With r²SCAN, we obtain for cubic AcAlO3 (space group Pm-3m, No. 221) a r2SCAN high-frequency relative permittivity of 4.14.

Calculations on cubic KNa2As (space group Fm-3m, No. 225) with r²SCAN yield a r2SCAN high-frequency relative permittivity of 6.37.

With r²SCAN, we obtain for tetragonal BeCdSi2P4 (space group I-4, No. 82) a r2SCAN high-frequency relative permittivity of 9.38.

With r²SCAN, we obtain for hexagonal SrCO3 (space group P-62c, No. 190) a r2SCAN high-frequency relative permittivity of 2.43.